Y2FeTiO6 (P21/c, no. 14) by r2SCAN => unit-cell volume 227.8 Å³, number of formula units Z 2